DFT results

formula, space group, method, remark, result
Lu7MgAl7SiO24, P1, r²SCAN, -, cell volume 389.6 Å³; number of formula units Z 1
YPt2CuSi2, P-3m1, r²SCAN, -, cell volume (6 atoms) 99.36 Å³; volume per atom 16.56 Å³
orthorhombic SiSe2, -, PBEsol+D3(BJ), doubtful: it relaxed to a cell whose proportions differ from the given one's by over 8%, unit cell volume (12 atoms) 295.4 Å³
RbI3, I4/mmm, MACE-MPA-0 (machine-learned potential), -, unit cell volume (Z = 2) 364.2 Å³; volume per atom 45.52 Å³
ordered Zn0.25Cd0.75O, P-43m, PET-OMat-S+D3(BJ) (machine-learned potential), -, cell volume V (8 atoms) 123.2 Å³; volume per atom 15.40 Å³
Hf3Fe4Al, R-3m, PET-OMat-S (machine-learned potential), -, volume of the unit cell (hexagonal axes) 347.0 Å³; number of atoms in the cell 24
ErMnIr4, F-43m, PET-OMat-S (machine-learned potential), not the ground state, conventional cell volume (Z = 4) 409.7 Å³
ZnSiAs2, R3m, r²SCAN+rVV10, -, unit-cell volume (hexagonal axes) 258.5 Å³; number of formula units Z 3
RbTi2CP, P4mm, GGA-PBEsol, -, unit cell volume (5 atoms) 112.9 Å³
Hf2AgCu, P4/mmm, r²SCAN, -, unit cell volume (4 atoms) 71.72 Å³; volume per atom 17.93 Å³
wolframite-type MgMoO4, P2/c, PBE+U, -, unit cell volume 134.9 Å³; number of formula units Z 2; volume per atom 11.24 Å³
CsSCN, Pnma, "r²SCAN+rVV10, at 300 K with vibrations", -, cell volume V (Z = 4) 423.7 Å³; volume per atom 26.48 Å³